{"compound": "Cs4Hg3F10", "space_group": "I4/mmm, no. 139", "method": "r2SCAN shifted to the HSE06 gap", "n(0)": 1.64, "optical dielectric constant": 2.69, "589 nm refractive index": 1.66, "long-wavelength Δn": 0.002, "birefringence Δn at 589 nm": 0.001, "Abbe coefficient": 36}
{"compound": "Ba2CaYCo8O14", "space_group": "P1, no. 1", "method": "r2SCAN+U shifted to the HSE06 gap", "n(0)": 2.07, "optical dielectric constant": 4.30, "589 nm refractive index": 2.27, "long-wavelength Δn": 0.057, "birefringence Δn at 589 nm": 0.113, "energy at which direct absorption first reaches 1 per micrometre [eV]": 2.15}
{"compound": "FrMgP", "space_group": "P4/nmm", "method": "r2SCAN+rVV10 shifted to the HSE06 gap", "n(0)": 2.59, "optical dielectric constant": 6.69, "589 nm refractive index": 2.98, "long-wavelength Δn": 0.040, "birefringence Δn at 589 nm": 0.115, "energy at which direct absorption first reaches 1 per micrometre [eV]": 1.96}
{"compound": "CaMnSnO4", "space_group": "Imma", "method": "r2SCAN+U shifted to the HSE06 gap", "n(0)": 1.87, "optical dielectric constant": 3.49, "589 nm refractive index": 1.91, "long-wavelength Δn": 0.033, "birefringence Δn at 589 nm": 0.036, "energy at which direct absorption first reaches 1 per micrometre [eV]": 4.41}
{"compound": "Rb2CuAuBr6", "space_group": "I4/mmm, no. 139", "method": "r2SCAN+rVV10 shifted to the HSE06 gap", "n(0)": 3.48, "optical dielectric constant": 12.1, "long-wavelength Δn": 1.873, "birefringence Δn at 589 nm": 1.565, "energy at which direct absorption first reaches 1 per micrometre [eV]": 0.77}
{"compound": "RbGaH3", "space_group": "Imm2, no. 44", "method": "r2SCAN shifted to the HSE06 gap", "n(0)": 1.71, "optical dielectric constant": 2.94, "589 nm refractive index": 1.77, "long-wavelength Δn": 0.121, "birefringence Δn at 589 nm": 0.151, "Abbe coefficient": 19}
{"compound": "AgCrSnSe4", "space_group": "Imma", "method": "r2SCAN shifted to the HSE06 gap", "n(0)": 3.31, "optical dielectric constant": 11.0, "589 nm refractive index": 3.78, "long-wavelength Δn": 0.161, "birefringence Δn at 589 nm": 0.127, "energy at which direct absorption first reaches 1 per micrometre [eV]": 0.71}
{"compound": "LiSrC3O3N3", "space_group": "C2/c", "method": "r2SCAN shifted to the HSE06 gap", "n(0)": 1.79, "optical dielectric constant": 3.20, "589 nm refractive index": 1.82, "long-wavelength Δn": 0.348, "birefringence Δn at 589 nm": 0.376, "Abbe coefficient": 37}
{"compound": "TcIBr3", "space_group": "Cc", "method": "r2SCAN+rVV10 shifted to the HSE06 gap", "n(0)": 2.59, "optical dielectric constant": 6.69, "589 nm refractive index": 3.41, "long-wavelength Δn": 0.206, "birefringence Δn at 589 nm": 0.273, "energy at which direct absorption first reaches 1 per micrometre [eV]": 1.86}
{"compound": "K3Sr2SbO6", "space_group": "C2/m, no. 12", "method": "r2SCAN shifted to the HSE06 gap", "n(0)": 1.75, "optical dielectric constant": 3.07, "589 nm refractive index": 1.78, "long-wavelength Δn": 0.029, "birefringence Δn at 589 nm": 0.031, "Abbe coefficient": 36}
{"compound": "Rb4CdU3O12", "space_group": "Im-3m, no. 229", "method": "r2SCAN shifted to the HSE06 gap+SOC", "n(0)": 2.01, "optical dielectric constant": 4.03, "589 nm refractive index": 2.07, "Abbe coefficient": 23, "energy at which direct absorption first reaches 1 per micrometre [eV]": 3.57, "calculated absorption onset relative to the band gap [eV]": 0.13}
{"compound": "PbFCl-type NdSeF", "method": "r2SCAN shifted to the HSE06 gap", "n(0)": 2.47, "optical dielectric constant": 6.10, "589 nm refractive index": 2.67, "long-wavelength Δn": 0.207, "birefringence Δn at 589 nm": 0.331, "energy at which direct absorption first reaches 1 per micrometre [eV]": 2.14}
{"compound": "NaNiCo3O8", "space_group": "C2/m, no. 12", "method": "r2SCAN+U shifted to the HSE06 gap", "n(0)": 2.46, "optical dielectric constant": 6.05, "589 nm refractive index": 2.73, "long-wavelength Δn": 0.579, "birefringence Δn at 589 nm": 0.786, "energy at which direct absorption first reaches 1 per micrometre [eV]": 2.67}
{"compound": "ordered K0.5Na1.5AgP", "space_group": "Pm, no. 6", "method": "r2SCAN shifted to the HSE06 gap", "n(0)": 2.82, "optical dielectric constant": 7.93, "589 nm refractive index": 3.53, "long-wavelength Δn": 0.652, "birefringence Δn at 589 nm": 1.580, "energy at which direct absorption first reaches 1 per micrometre [eV]": 1.79}
{"compound": "K2LaCeO4", "space_group": "P2/m, no. 10", "method": "r2SCAN+U shifted to the HSE06 gap", "n(0)": 1.83, "optical dielectric constant": 3.35, "589 nm refractive index": 1.87, "long-wavelength Δn": 0.092, "birefringence Δn at 589 nm": 0.101, "Abbe coefficient": 26}
{"compound": "CsSrGaF6", "space_group": "P312", "method": "r2SCAN shifted to the HSE06 gap", "n(0)": 1.39, "optical dielectric constant": 1.93, "589 nm refractive index": 1.39, "long-wavelength Δn": 0.012, "birefringence Δn at 589 nm": 0.013, "Abbe coefficient": 93}
{"compound": "AuAlTe2", "space_group": "P1, no. 1", "method": "r2SCAN+rVV10 shifted to the HSE06 gap", "n(0)": 2.93, "optical dielectric constant": 8.58, "589 nm refractive index": 3.48, "long-wavelength Δn": 0.433, "birefringence Δn at 589 nm": 0.781, "energy at which direct absorption first reaches 1 per micrometre [eV]": 1.94}
{"compound": "KScPuBr6", "space_group": "P-31c", "method": "r2SCAN+rVV10 shifted to the HSE06 gap", "n(0)": 2.31, "optical dielectric constant": 5.33, "589 nm refractive index": 1.43, "long-wavelength Δn": 0.680, "birefringence Δn at 589 nm": 0.736, "energy at which direct absorption first reaches 1 per micrometre [eV]": 1.00}
{"compound": "CsTe4", "space_group": "P21/c", "method": "r2SCAN+rVV10 shifted to the HSE06 gap", "n(0)": 3.63, "optical dielectric constant": 13.1, "589 nm refractive index": 4.08, "long-wavelength Δn": 1.189, "birefringence Δn at 589 nm": 2.008, "energy at which direct absorption first reaches 1 per micrometre [eV]": 1.09}
{"compound": "NaVI4", "space_group": "P-1, no. 2", "method": "r2SCAN+U+rVV10 shifted to the HSE06 gap", "n(0)": 2.29, "optical dielectric constant": 5.24, "589 nm refractive index": 2.16, "long-wavelength Δn": 0.263, "birefringence Δn at 589 nm": 0.370, "energy at which direct absorption first reaches 1 per micrometre [eV]": 1.63}
{"compound": "vacancy-ordered double perovskite Cs2SnBr6", "method": "r2SCAN+rVV10 shifted to the HSE06 gap", "n(0)": 1.89, "optical dielectric constant": 3.58, "589 nm refractive index": 1.96, "energy at which direct absorption first reaches 1 per micrometre [eV]": 2.77, "calculated absorption onset relative to the band gap [eV]": 0.41, "energy at which direct absorption first reaches 10 per micrometre [eV]": 3.68}
{"compound": "K2SiO2(OH)2·5H2O", "space_group": "P2_1, no. 4", "method": "r2SCAN+rVV10 shifted to the HSE06 gap", "n(0)": 1.49, "optical dielectric constant": 2.21, "589 nm refractive index": 1.50, "long-wavelength Δn": 0.010, "birefringence Δn at 589 nm": 0.010, "Abbe coefficient": 80}
{"compound": "Bi2Po2S", "space_group": "R-3m, no. 166", "method": "r2SCAN+rVV10 shifted to the HSE06 gap", "n(0)": 4.97, "optical dielectric constant": 24.7, "589 nm refractive index": 6.14, "long-wavelength Δn": 0.348, "birefringence Δn at 589 nm": 0.209, "energy at which direct absorption first reaches 1 per micrometre [eV]": 0.81}
{"compound": "BaZnF6", "space_group": "R-3m", "method": "r2SCAN shifted to the HSE06 gap", "n(0)": 2.10, "optical dielectric constant": 4.39, "589 nm refractive index": 2.87, "long-wavelength Δn": 0.111, "birefringence Δn at 589 nm": 0.328, "energy at which direct absorption first reaches 1 per micrometre [eV]": 2.01}
{"compound": "FrAs4O6Br", "space_group": "P6/mmm, no. 191", "method": "r2SCAN+rVV10 shifted to the HSE06 gap", "n(0)": 1.94, "optical dielectric constant": 3.76, "589 nm refractive index": 1.99, "long-wavelength Δn": 0.132, "birefringence Δn at 589 nm": 0.151, "Abbe coefficient": 25}
{"compound": "ordered Sr0.25Ca0.75VO3", "space_group": "Pm, no. 6", "method": "r2SCAN+U shifted to the HSE06 gap", "n(0)": 2.51, "optical dielectric constant": 6.30, "589 nm refractive index": 2.86, "long-wavelength Δn": 0.269, "birefringence Δn at 589 nm": 0.609, "energy at which direct absorption first reaches 1 per micrometre [eV]": 1.90}
{"compound": "C26H42Cl4N4O", "space_group": "P1, no. 1", "method": "r2SCAN+rVV10 shifted to the HSE06 gap", "n(0)": 1.69, "optical dielectric constant": 2.86, "589 nm refractive index": 1.72, "long-wavelength Δn": 0.125, "birefringence Δn at 589 nm": 0.137, "Abbe coefficient": 33}
{"compound": "Ag2PdAuBr6", "space_group": "P1", "method": "r2SCAN+rVV10 shifted to the HSE06 gap", "n(0)": 2.64, "optical dielectric constant": 6.95, "589 nm refractive index": 3.05, "long-wavelength Δn": 0.424, "birefringence Δn at 589 nm": 1.109, "energy at which direct absorption first reaches 1 per micrometre [eV]": 1.15}
{"compound": "MgBrCl", "space_group": "C2/m", "method": "r2SCAN+rVV10 shifted to the HSE06 gap", "n(0)": 1.78, "optical dielectric constant": 3.16, "589 nm refractive index": 1.80, "long-wavelength Δn": 0.024, "birefringence Δn at 589 nm": 0.026, "Abbe coefficient": 43}
{"compound": "Rb2Au2ZrSe4", "space_group": "C222, no. 21", "method": "r2SCAN+rVV10 shifted to the HSE06 gap", "n(0)": 2.51, "optical dielectric constant": 6.32, "589 nm refractive index": 2.84, "long-wavelength Δn": 0.088, "birefringence Δn at 589 nm": 0.043, "energy at which direct absorption first reaches 1 per micrometre [eV]": 2.01}
{"compound": "ordered Ge0.4375Si0.5625", "space_group": "P1, no. 1", "method": "r2SCAN shifted to the HSE06 gap", "n(0)": 3.49, "optical dielectric constant": 12.2, "589 nm refractive index": 4.09, "long-wavelength Δn": 0.004, "birefringence Δn at 589 nm": 0.030, "energy at which direct absorption first reaches 1 per micrometre [eV]": 2.32}
{"compound": "ordered Na0.5Li0.5CuO2", "space_group": "Cm, no. 8", "method": "r2SCAN shifted to the HSE06 gap", "n(0)": 2.13, "optical dielectric constant": 4.54, "589 nm refractive index": 2.28, "long-wavelength Δn": 0.840, "birefringence Δn at 589 nm": 1.005, "energy at which direct absorption first reaches 1 per micrometre [eV]": 2.40}